Computed values

Calculations on Bi2PdSr (P4/nmm, #129) with r²SCAN+rVV10 yield an unsigned quadrupole coupling constant (QCC) of Pd of 47.7 MHz and a highest nuclear quadrupole resonance frequency of palladium of 14.3 MHz. Calculations on NaNp3Rb3S8 (R-3m, #166) with r²SCAN+rVV10 yield an unsigned quadrupole coupling constant (QCC) of Na of 1.04 MHz and a highest nuclear quadrupole resonance frequency of sodium of 0.519 MHz.